DFT results

We ran r²SCAN on intermetallic FeRh4In3 (P4/mmm, #123) and found that its energy above hull is 7 meV/atom, its cohesive energy is 4.64 eV/atom, its states at Fermi level is 0.32 per eV per atom, its unenhanced Sommerfeld coefficient is 6.00 mJ/(mol K²) and its density is 10.74 g/cm³.
When intermetallic Y2PdSn (Amm2, #38) is calculated with r²SCAN, the energy above hull is 60 meV/atom, the cohesive energy is 4.76 eV/atom, the states at Fermi level is 0.48 per eV per atom, the unenhanced Sommerfeld coefficient is 4.56 mJ/(mol K²), the density is 6.65 g/cm³ and the formation energy with spin-orbit coupling is -0.861 eV/atom.
We ran r²SCAN on cerium palladium phosphide (Ce6Pd6P17) (I-43m, #217) and found that its energy above hull is 36 meV/atom, its cohesive energy is 4.64 eV/atom, its states at Fermi level is 0.25 per eV per atom, its unenhanced Sommerfeld coefficient is 16.8 mJ/(mol K²) and its density is 5.92 g/cm³.
When Ca2Ir2Zn3Al (Cm) is calculated with r²SCAN, the energy above hull is 100 meV/atom, the cohesive energy is 3.79 eV/atom, the states at Fermi level is 0.44 per eV per atom, the unenhanced Sommerfeld coefficient is 8.24 mJ/(mol K²), the density is 7.39 g/cm³ and the formation energy with spin-orbit coupling is -0.471 eV/atom.
When Sr6Ca2Co3Fe5O24 (P2, #3) is calculated with r2SCAN+U, the energy above hull is 43 meV/atom, the states at Fermi level is 0.09 per eV per atom, the unenhanced Sommerfeld coefficient is 8.8 mJ/(mol K²) and the density is 5.33 g/cm³.
When intermetallic La12MgAl3 (P4/mmm, #123) is calculated with r²SCAN, the energy above hull is 40 meV/atom, the cohesive energy is 3.90 eV/atom, the states at Fermi level is 1.30 per eV per atom, the unenhanced Sommerfeld coefficient is 48.8 mJ/(mol K²) and the density is 5.80 g/cm³.
We ran r²SCAN on FeRh5Ir6 (Immm) and found that its energy above hull is 25 meV/atom, its cohesive energy is 6.26 eV/atom, its states at Fermi level is 1.03 per eV per atom, its unenhanced Sommerfeld coefficient is 29.2 mJ/(mol K²), its density is 17.22 g/cm³ and its formation energy with spin-orbit coupling is -0.050 eV/atom.
We ran r²SCAN on intermetallic Sc3PtAg2 (P4/mmm, #123) and found that its energy above hull is 44 meV/atom, its cohesive energy is 4.54 eV/atom, its states at Fermi level is 0.65 per eV per atom, its unenhanced Sommerfeld coefficient is 9.18 mJ/(mol K²), its density is 7.89 g/cm³ and its formation energy with spin-orbit coupling is -0.622 eV/atom.
We ran r²SCAN on intermetallic ScPd4In3 (I4/mmm, #139) and found that its energy above hull is 0.0 meV/atom, its cohesive energy is 4.18 eV/atom, its states at Fermi level is 0.33 per eV per atom, its unenhanced Sommerfeld coefficient is 6.24 mJ/(mol K²) and its density is 9.71 g/cm³.
When scandium zirconium nitride (Sc4ZrN4) (I4/m, #87) is calculated with r²SCAN, the energy above hull is 52 meV/atom, the cohesive energy is 6.44 eV/atom, the states at Fermi level is 0.27 per eV per atom, the unenhanced Sommerfeld coefficient is 5.67 mJ/(mol K²) and the density is 4.67 g/cm³.
We ran r²SCAN on intermetallic Sc4NiIr3 (I4/mmm, #139) and found that its energy above hull is 3 meV/atom, its cohesive energy is 6.24 eV/atom, its states at Fermi level is 0.40 per eV per atom, its unenhanced Sommerfeld coefficient is 7.52 mJ/(mol K²), its density is 10.33 g/cm³ and its formation energy with spin-orbit coupling is -0.956 eV/atom.
We ran r2SCAN+rVV10 on Ga2Sn2Bi (P4/mbm) and found that its energy above hull is 160 meV/atom, its cohesive energy is 2.95 eV/atom, its states at Fermi level is 0.43 per eV per atom, its unenhanced Sommerfeld coefficient is 5.10 mJ/(mol K²), its density is 7.92 g/cm³ and its formation energy with spin-orbit coupling is 0.156 eV/atom.